Calculated properties

| formula | space group | functional | remark | result |
|---|---|---|---|---|
| CuMn5S8 | F-43m | r2SCAN | - | compression modulus 77 GPa |
| Ga₃Cu₂Hf₂ | C2/m | r2SCAN | - | volume-normalized absorption cross section of a small nanosphere in water (400–700 nm) 13 μm²/μm³; volume-normalized absorption cross section of a small nanosphere in water (700–1350 nm) 5.2 μm²/μm³ |
| Pm₂TeS₂ | P-3m1 | r2SCAN+rVV10 | 4f levels left out | E_hull 4 meV/atom; ρ 5.68 g/cc; formation energy per atom including spin-orbit coupling -2.182 eV/atom |
| rhombohedral Sb₂TeSe₂(0001)/cubic SrO(100) heterojunction | - | r2SCAN+rVV10 with HSE06 band edges | - | conduction band offset ΔEc (positive if lower in SrO) -3.97 eV |